Computed values

Task: estimate the BEEF-vdW result for MnSO4 [Cmcm] (remark: in its own antiferromagnetic order).
Answer: total spin moment 0.00 μB per formula unit

Task: estimate the r²SCAN+SOC result for Co2Ir [P-6m2, No. 187] (remark: not the ground state).
Answer: magnetic moment per formula unit 4.16 μB

Q: What does LAK give for ZrMnO4 [P2_1/c, No. 14]?
A: The net magnetic moment is 0.00 μB/formula unit.

Task: estimate the r2SCAN meta-GGA result for Cs2Ni3ZrF12 [R-3m, No. 166] (remark: another spin order may be lower).
Answer: net moment 2.00 μB per formula unit